ordered AlP0.625As0.375 in Pm was studied in HSE06, where its unit-cell volume (16 atoms) equals 342.2 Å³.

Within r²SCAN, K2Pb2O3 in R32 is found to have a unit-cell volume (hexagonal axes, 21 atoms) of 473.8 Å³.

Within r²SCAN, Ba2SnTiO6 in Fm-3m is found to have a unit-cell volume (40 atoms) of 537.8 Å³.

Y4SiAs2S in P2/m was studied in r²SCAN, where its unit-cell volume equals 192.2 Å³, its number of formula units Z equals 1 and its volume per atom equals 24.03 Å³.

Within MACE-MPA-0 (machine-learned potential), Ta2NiSi2 in C2/m is found to have a unit-cell volume of 279.9 Å³, a number of formula units Z of 4 and a volume per atom of 14.00 Å³.

Mg4Sc3TiRh4Pt4 in P-42m was studied in r²SCAN, where its unit-cell volume equals 252.8 Å³, its number of formula units Z equals 1 and its volume per atom equals 15.80 Å³.

PtCu in Pm-3m was studied in r²SCAN, where its unit-cell volume (2 atoms) equals 26.76 Å³.

tantalum metal in Im-3m was studied in PBE, where its unit-cell volume (2 atoms) equals 36.59 Å³.

Within r²SCAN+SOC, RuGe in R-3m is found to have a unit-cell volume (hexagonal axes) of 192.3 Å³ and a number of formula units Z of 6.

Within r²SCAN, Fe5B2 in Cmmm is found to have a unit-cell volume (Z = 2) of 136.1 Å³.

Within PBE, YBiSe3 in R3m is found to have a unit-cell volume (hexagonal axes, Z = 3) of 462.3 Å³.

niobium sesquioxide in C2/c was studied in LDA, where its unit-cell volume (Z = 4) equals 223.3 Å³.

tin(IV) selenide in R-3m was studied in optB88-vdW, where its unit-cell volume (hexagonal axes) equals 247.7 Å³ and its number of formula units Z equals 3.

TiWRu4Al2 in P4/mmm was studied in AM05, where its unit-cell volume equals 110.0 Å³, its number of formula units Z equals 1 and its volume per atom equals 13.75 Å³.

ErSBr in Pmmn was studied in r²SCAN+D3(BJ), where its unit-cell volume (6 atoms) equals 171.4 Å³.

CaZrGe2O7 in C2 was studied in HSE06, where its unit-cell volume (Z = 2) equals 295.9 Å³.

VPd6Au in Fm-3m was studied in r²SCAN, where its unit-cell volume (32 atoms) equals 485.4 Å³.

Within rSCAN, Cr2W3N5 in P-6m2 (remark: doubtful) is found to have a unit-cell volume (Z = 1) of 95.97 Å³ and a volume per atom of 9.597 Å³.

Within r²SCANh, Ca2Mg3ZnP4 in P-3m1 is found to have a unit-cell volume of 417.6 Å³ and a number of atoms in the cell of 20.

HfSe in P6_3/mmc was studied in optB88-vdW, where its unit-cell volume equals 77.78 Å³ and its number of atoms in the cell equals 4.

Within PBEsol, KZnLuH6 in P3m1 is found to have a unit-cell volume of 89.01 Å³ and a number of atoms in the cell of 9.

Within PBEsol, alpha-Ti in P63/mmc is found to have a unit-cell volume of 33.33 Å³ and a number of atoms in the cell of 2.

TlLa(SeO3)2 in C2/c was studied in r²SCAN, where its unit-cell volume equals 707.6 Å³ and its number of formula units Z equals 4.

Ni3PO7 in R3m was studied in r²SCAN (remark: not the ground state; doubtful), where its unit-cell volume (hexagonal axes) equals 344.9 Å³, its number of atoms in the cell equals 33 and its volume per atom equals 10.45 Å³.

Cu2ZnTiS2Se2 in Fmm2 was studied in HSE06, where its unit-cell volume equals 662.7 Å³ and its number of atoms in the cell equals 32.

Within r²SCAN, Ba2BiPO6 in Fm-3m is found to have a unit-cell volume of 542.4 Å³ and a number of atoms in the cell of 40.

RbK2LaCl6 in R3 was studied in MS0, where its unit-cell volume (hexagonal axes, Z = 3) equals 1087 Å³.

Ta5Sb2As in I4/mcm was studied in r²SCAN+rVV10, where its unit-cell volume equals 572.2 Å³, its number of atoms in the cell equals 32 and its volume per atom equals 17.88 Å³.

ZnIn4GeN6 in Cm was studied in optB88-vdW, where its unit-cell volume equals 353.5 Å³, its number of formula units Z equals 2 and its volume per atom equals 14.73 Å³.

Ta2Pd in I4/mmm was studied in BEEF-vdW, where its unit-cell volume (Z = 2) equals 103.4 Å³ and its volume per atom equals 17.23 Å³.

Within r²SCAN+D4, BiSb3S6 in Pmc2_1 is found to have a unit-cell volume (Z = 2) of 498.6 Å³.

PbSn4SiO4(PO4)2 in Cc was studied in r²SCAN+rVV10, where its unit-cell volume equals 1286 Å³ and its number of formula units Z equals 4.